Na2Pd3O4 [Immm], -1% uniaxial strain along [001]
functional: PBEsol
lowest q = 0 optical phonon frequency ν_opt (minus sign if imaginary): 77.00 cm-1

BaScSe2F [P4/mmm]
functional: PBEsol
lowest q = 0 optical phonon frequency ν_opt (minus sign if imaginary): 57.48 cm-1